r2SCAN meta-GGA predicts that trigonal In₂ScN₃ in No. 156 has an electron effective mass of 0.17 m0.
r2SCAN+D3(BJ) predicts that rhombohedral yttrium oxide iodide (YOI) in No. 166 (+2.4% biaxial strain in (0001), no Poisson relaxation) has an electron effective mass of 1.27 m0.